First-principles data

## Ba3Ge16Rh4 (No. 139)
DFT (r2SCAN) results
bulk elastic modulus: 86 GPa

## ZrTa2C3 (Immm)
DFT (r2SCAN) results
bulk elastic modulus: 302 GPa

## Mo3Nb (No. 71)
PET-OMAD-S (machine-learned potential) results
bulk elastic modulus: 234 GPa

## Mo3TaV4 (No. 123)
PET-OMat-S (machine-learned potential) results
bulk elastic modulus: 207 GPa

## Al8O14Sn (No. 12)
DFT (r2SCAN) results
bulk elastic modulus: 134 GPa

## AuBaCaSi3 (No. 69)
DFT (r2SCAN) results
bulk elastic modulus: 69 GPa

## Li2O3Pd (No. 12)
DFT (r2SCAN) results
bulk elastic modulus: 117 GPa

## CoCr3P6Te2O24 (P1)
r²SCAN+U results
bulk elastic modulus: 58 GPa

## AsIn
revPBE+D3 results
bulk elastic modulus: 55 GPa
measured: bulk modulus = 58 GPa (cubic)

## BMn6P (No. 5)
DFT (r2SCAN) results
bulk elastic modulus: 99 GPa

## RuNiPd4 (Amm2)
PET-OMat-S (machine-learned potential) results
bulk elastic modulus: 177 GPa

## Al7Au3Pr (No. 167)
DFT (r2SCAN) results
bulk elastic modulus: 110 GPa

## SbSe (No. 164)
r²SCAN+rVV10 results
bulk elastic modulus: 34 GPa

## GaSnZr (No. 63)
DFT (r2SCAN) results
bulk elastic modulus: 97 GPa

## IrMg8Sn2 (No. 71)
DFT (r2SCAN) results
bulk elastic modulus: 53 GPa

## CaCrO8P2 (No. 12)
r²SCAN+U results
bulk elastic modulus: 86 GPa